Computed values

[r²SCAN] AuLi4NI2 (Immm) (remark: doubtful): hole mass (harmonic mean over directions) = 0.805 m_e